DFT results

crystal & space group & method & result \\
\hline
Ga$_{2}$O$_{6}$BrCl & R3m & r2SCAN & unit cell volume (hexagonal axes, 30 atoms) 504.9 Å³ \\
Mn$_{2}$Te$_{2}$Se & R$\bar{3}$m & r²SCAN+rVV10 & unit cell volume (hexagonal axes, Z = 3) 363.8 Å³ \\